With r2SCAN+rVV10, we obtain for Ag3NbSe4 [P-43m] (at 600 K) a percentage ratio of third-order to harmonic forces under classical thermal sampling of 29, a percent of heat-carrying phonon scattering due to four-phonon processes of 48 and a wave-like tunneling share of κL in percent of 14.
With DFT-r2SCAN, we obtain for GaKP4O12 [C2/m, monoclinic] (T = 300 K) a percentage ratio of third-order to harmonic forces under classical thermal sampling of 13.
With DFT-r2SCAN, we obtain for lanthanum oxide [R-3c, rhombohedral] (T = 300 K) a percentage ratio of third-order to harmonic forces under classical thermal sampling of 16, a percent of heat-carrying phonon scattering due to four-phonon processes of 4 and a wave-like tunneling share of κL in percent of 7.
With DFT-r2SCAN, we obtain for Zn3B7O13F [R3c] (at 300 K) a percentage ratio of third-order to harmonic forces under classical thermal sampling of 11, a percent of heat-carrying phonon scattering due to four-phonon processes of 12 and a wave-like tunneling share of κL in percent of 13.
Calculations on SnMnAgS4 [Imma, orthorhombic] (T = 300 K) with DFT-r2SCAN yield a percentage ratio of third-order to harmonic forces under classical thermal sampling of 20, a percent of heat-carrying phonon scattering due to four-phonon processes of 9 and a wave-like tunneling share of κL in percent of 9.
With r2SCAN+U, we obtain for MnNiCa2O6 [P312, trigonal] (T = 600 K) a percentage ratio of third-order to harmonic forces under classical thermal sampling of 20, a percent of heat-carrying phonon scattering due to four-phonon processes of 12 and a wave-like tunneling share of κL in percent of 7.
Calculations on Ni4Zr2HfSb4 [I-42m, tetragonal] (T = 600 K) with DFT-r2SCAN yield a percentage ratio of third-order to harmonic forces under classical thermal sampling of 18, a percent of heat-carrying phonon scattering due to four-phonon processes of 5 and a wave-like tunneling share of κL in percent of 6.
With DFT-r2SCAN, we obtain for magnesium orthoborate [Pnnm, orthorhombic] (T = 600 K) a percentage ratio of third-order to harmonic forces under classical thermal sampling of 19, a percent of heat-carrying phonon scattering due to four-phonon processes of 10 and a wave-like tunneling share of κL in percent of 13.
Calculations on FeCa3N3 [P6_3/m, hexagonal] (T = 300 K) with DFT-r2SCAN yield a percentage ratio of third-order to harmonic forces under classical thermal sampling of 18, a percent of heat-carrying phonon scattering due to four-phonon processes of 5 and a wave-like tunneling share of κL in percent of 5.
With DFT-r2SCAN, we obtain for Ti3P-type Ta3Si (T = 300 K) a percentage ratio of third-order to harmonic forces under classical thermal sampling of 11, a percent of heat-carrying phonon scattering due to four-phonon processes of 6 and a wave-like tunneling share of κL in percent of 1.
Calculations on RuPtYBa3O9 [C2/m, monoclinic] (T = 300 K) with DFT-r2SCAN yield a percentage ratio of third-order to harmonic forces under classical thermal sampling of 16, a percent of heat-carrying phonon scattering due to four-phonon processes of 11 and a wave-like tunneling share of κL in percent of 21.
With DFT-r2SCAN, we obtain for Mg2K2Si2O7 [P-31m, trigonal] (T = 300 K) a percentage ratio of third-order to harmonic forces under classical thermal sampling of 14, a percent of heat-carrying phonon scattering due to four-phonon processes of 7 and a wave-like tunneling share of κL in percent of 6.
Calculations on CdO [F-43m] (at 300 K) with DFT-r2SCAN yield a percentage ratio of third-order to harmonic forces under classical thermal sampling of 26, a percent of heat-carrying phonon scattering due to four-phonon processes of 20 and a wave-like tunneling share of κL in percent of 1.
Calculations on yttrium(III) telluride [Fddd, orthorhombic] (T = 600 K) with r2SCAN+rVV10 yield a percentage ratio of third-order to harmonic forces under classical thermal sampling of 27, a percent of heat-carrying phonon scattering due to four-phonon processes of 10 and a wave-like tunneling share of κL in percent of 14.
With r2SCAN+rVV10, we obtain for Zn3Te2Se [Cc, monoclinic] (T = 300 K) a percentage ratio of third-order to harmonic forces under classical thermal sampling of 22, a percent of heat-carrying phonon scattering due to four-phonon processes of 15 and a wave-like tunneling share of κL in percent of 2.
Calculations on Bi2HoO4Cl [P4/mmm, tetragonal] (T = 600 K) with DFT-r2SCAN yield a percentage ratio of third-order to harmonic forces under classical thermal sampling of 21, a percent of heat-carrying phonon scattering due to four-phonon processes of 13 and a wave-like tunneling share of κL in percent of 10.
With DFT-r2SCAN, we obtain for δ-chromium (T = 600 K) a percentage ratio of third-order to harmonic forces under classical thermal sampling of 13, a percent of heat-carrying phonon scattering due to four-phonon processes of 17 and a wave-like tunneling share of κL in percent of 2.
With DFT-r2SCAN, we obtain for MgSnAs2O8 [C2/m, monoclinic] (T = 600 K) a percentage ratio of third-order to harmonic forces under classical thermal sampling of 21, a percent of heat-carrying phonon scattering due to four-phonon processes of 9 and a wave-like tunneling share of κL in percent of 11.
Calculations on 6H-cadmium iodide [P-3m1, trigonal] (T = 300 K) with r2SCAN+rVV10 yield a percentage ratio of third-order to harmonic forces under classical thermal sampling of 25, a percent of heat-carrying phonon scattering due to four-phonon processes of 10 and a wave-like tunneling share of κL in percent of 10.
Calculations on Na3GdC3O9 [Ama2, orthorhombic] (T = 300 K) with DFT-r2SCAN yield a percentage ratio of third-order to harmonic forces under classical thermal sampling of 14.
With r2SCAN+rVV10, we obtain for As2SeS2 [P2_1/c, monoclinic] (T = 300 K) a percentage ratio of third-order to harmonic forces under classical thermal sampling of 17, a percent of heat-carrying phonon scattering due to four-phonon processes of 10 and a wave-like tunneling share of κL in percent of 7.
Calculations on RbMgScCl6 [P-31c] (at 300 K) with r2SCAN+rVV10 yield a percentage ratio of third-order to harmonic forces under classical thermal sampling of 22, a percent of heat-carrying phonon scattering due to four-phonon processes of 15 and a wave-like tunneling share of κL in percent of 30.
With DFT-r2SCAN, we obtain for CaBePO4F [P2_1/c, monoclinic] (T = 600 K) a percentage ratio of third-order to harmonic forces under classical thermal sampling of 19, a percent of heat-carrying phonon scattering due to four-phonon processes of 15 and a wave-like tunneling share of κL in percent of 33.
Calculations on YScS3 [Pnma] (at 600 K) with DFT-r2SCAN yield a percentage ratio of third-order to harmonic forces under classical thermal sampling of 22, a percent of heat-carrying phonon scattering due to four-phonon processes of 15 and a wave-like tunneling share of κL in percent of 31.
With r2SCAN+U, we obtain for WCrBiO6 [P4_2nm, tetragonal] (T = 600 K) a percentage ratio of third-order to harmonic forces under classical thermal sampling of 20, a percent of heat-carrying phonon scattering due to four-phonon processes of 19 and a wave-like tunneling share of κL in percent of 40.
Calculations on MoZnN2 [P6_3/mmc, hexagonal] (T = 300 K) with DFT-r2SCAN yield a percentage ratio of third-order to harmonic forces under classical thermal sampling of 11, a percent of heat-carrying phonon scattering due to four-phonon processes of 15 and a wave-like tunneling share of κL in percent of 1.
With r2SCAN+rVV10, we obtain for NbP2S6 [P1, triclinic] (T = 600 K) a percentage ratio of third-order to harmonic forces under classical thermal sampling of 24, a percent of heat-carrying phonon scattering due to four-phonon processes of 12 and a wave-like tunneling share of κL in percent of 7.
With DFT-r2SCAN, we obtain for CaBiB2O6 [R-3, rhombohedral] (T = 600 K) a percentage ratio of third-order to harmonic forces under classical thermal sampling of 22, a percent of heat-carrying phonon scattering due to four-phonon processes of 15 and a wave-like tunneling share of κL in percent of 22.
Calculations on PtMgTeO6 [P4_2nm, tetragonal] (T = 600 K) with DFT-r2SCAN yield a percentage ratio of third-order to harmonic forces under classical thermal sampling of 18, a percent of heat-carrying phonon scattering due to four-phonon processes of 10 and a wave-like tunneling share of κL in percent of 4.
Calculations on MnGe2Te4 [R-3m, rhombohedral] (T = 300 K) with r2SCAN+rVV10 yield a percentage ratio of third-order to harmonic forces under classical thermal sampling of 23, a percent of heat-carrying phonon scattering due to four-phonon processes of 17 and a wave-like tunneling share of κL in percent of 2.
Calculations on Al2BiLaO6 [Imm2, orthorhombic] (T = 300 K) with DFT-r2SCAN yield a percentage ratio of third-order to harmonic forces under classical thermal sampling of 13, a percent of heat-carrying phonon scattering due to four-phonon processes of 11 and a wave-like tunneling share of κL in percent of 15.
With DFT-r2SCAN, we obtain for tetragonal indium sulfide (T = 600 K) a percentage ratio of third-order to harmonic forces under classical thermal sampling of 27, a percent of heat-carrying phonon scattering due to four-phonon processes of 14 and a wave-like tunneling share of κL in percent of 25.